- PbOs2O2Cl6 [Immm]: r2SCAN+rVV10 m*_e (∥ layers) 0.24 m_0, density of states effective mass for electrons 4.7 m_0, N_c at 300 K 2.5e+20 cm⁻³, separation between the lowest conduction band and the next one of the same spin 0.00 eV, hole mass 0.43 m_0, intralayer hole effective mass 0.29 m_0
- BaMgAg2 [Pmmn]: r2SCAN (remark: metallic, and in good metals electrons carry most of the heat) K/μ 2.46, longitudinal sound velocity 3.03 km s⁻¹, transverse wave speed c_T 1.55 km s⁻¹, v_m 1.74 km s⁻¹, θ_D 169 K, lower limit of lattice thermal conductivity 0.36 W/m-K
- Sb2Te3 monolayer in contact with TiN(100): r2SCAN+rVV10 unrelaxed W_sep 0.705 J/m², equilibrium interlayer distance d_eq 3.07 Å, work function Φ of the contact 2.82 eV, shift of the vacuum level caused by the 2D overlayer 1.23 eV
- Hf0.61Al0.26Zr0.13O0.896N0.649 glass: r2SCAN with HSE06's shift (remark: a learned potential made the glass) theoretical optical band gap E_g from the Tauc plot 3.496 eV, index of refraction (n) for 633 nm light 2.325
- Sc3GaO6 [R-3, #148], Cl substituting for O, at (0.03, 0.21, 0.4), Wyckoff 18f, defect E_form minimized over allowed chemical potentials: r2SCAN with HSE06 band edges formation energy with the Fermi level at midgap 1.77 eV
- Ba4LaO5 [I4]: r2SCAN+rVV10 net spin moment 0.0 μ_B/atom
- I4mm BaSrTi2O6(100) [perovskite (110)] on Fm-3m Li2S(110): r2SCAN+rVV10 ideal work of separation (W_sep) 1.21 J/m², minimum interfacial distance 1.98 Å, interface dipole Δ -1.25 eV
- Mn3RuN [P-4m2, #115], double counting: fixed, bands: r2scan, kelvin: 600: r2SCAN+DMFT at 600 K with a fixed double counting relative DMFT spectral weight of the magnetic ions at the poorer gap edge (taken as 0 for no gap or a gap set by a wide band) 0.00 %
- beta-K2SO4-type Ba2SiO4, Ni substituting for Si: HSE06 emission linewidth at 300 K for hole capture by the -2 charge state 0.71 eV
- AuInBi [P3m1, #156], neutral Au-on-Bi antisite (next to 4 Au, 3 Bi and 3 In), pure-element reservoirs, 36-atom supercell: HSE06 (remark: doubtful: it includes the strain energy of another functional's geometry) E_f 0.2 eV
- InAlO3 [Pnma, #62]: r2SCAN F_vib including zero-point energy at 50 K 75 meV atom⁻¹, F_vib including zero-point energy at 100 K 74 meV atom⁻¹, F_vib including zero-point energy at 200 K 67 meV atom⁻¹, F_vib including zero-point energy at 298 K 54 meV atom⁻¹, F_vib including zero-point energy at 600 K -20 meV atom⁻¹, F_vib including zero-point energy at 1000 K -174 meV atom⁻¹
- Pd40Cu30P20Ni10 glass: r2SCAN (remark: a learned potential made the glass; this method failed its lab check) κ_total(600 K) 10.0 W/m-K
- Zr2MnB4 [Immm, #71]: r2SCAN crystal density 5.906 g/cm^3, average distance from each atom to its closest neighbor 2.050 Å, a 3.156 Å, b lattice parameter 3.468 Å, lattice parameter c 14.42 Å, mean Zr–neighbor distance (6 nearest neighbors) 2.478 Å
- orthorhombic antiperovskite Ba3SiO, temperature: 600, bands: hse06, carriers: electrons, doping: 19: AMSET without the carriers' screening of phonons (r2SCAN's bands fitted to HSE06's, with spin-orbit coupling) AMSET-predicted Seebeck coefficient α at 600 K for 10¹⁹ cm⁻³ electron doping -290 uV/K, maximum n-type power factor at 600 K (AMSET) 7.9 μW/(cm K²), n-type PF_max at 600 K (AMSET, best axis) 11.3 μW/(cm K²), n-type power factor anisotropy at 600 K (AMSET, best-axis peak over worst-axis value at the same doping) 2.6, maximum figure of merit zT under electron doping at 600 K using an assumed lattice thermal conductivity 0.27
- Be2Sb2O7 [P-1]: PBEsol bulk modulus B_0 157 GPa
- rhodonite (MnSiO3) [P-1]: r2SCAN+U (remark: the magnetic order is undecided) net spin moment 0.2 μ_B/atom
- chalcopyrite-type ZnSiP2, Li substituting for Zn: HSE06 (0/−1) defect level above the top of the valence band 0.04 eV, (0/−1) defect level below the bottom of the conduction band 1.94 eV
- NiTcF6 [R-3, #148]: r2SCAN+U net spin moment 0.1 μ_B/atom
- SrH2S2 [P-3m1, #164], two-dimensional structure, 2-layer stack: r2SCAN+D3(BJ) (remark: doubtful: two programs disagree under rVV10) electron effective mass 0.70 m_0
- BaSeBr [Immm, #71], -1.5% strain applied along the [010] axis: r2SCAN (remark: without LO-TO splitting) highest optical phonon frequency at Γ 273 cm⁻¹
- Mg2Zn2SSe3 [P3m1, #156]: PET-OMat-S+D3(BJ) (machine-learned potential) min. optical phonon freq. at Γ (imag. as negative) 37.75 cm⁻¹
- LuSAt [Pmmn, #59]: r2SCAN+rVV10 theoretical E_g 2.5 eV
- lonsdaleite Ge, +1.5% (11-20) biaxial strain: rSCAN E_strained − E_unstrained 5.692 meV atom⁻¹, mean in-plane stress σ_∥ (positive = tensile) 2.385 GPa
- Ti7GeV16O56 [R-3, #148]: r2SCAN crystal density 2.87 g/cm^3, energy above the lowest-energy combination of other phases 2 meV atom⁻¹, cohesive energy (E_coh) 6.07 eV atom⁻¹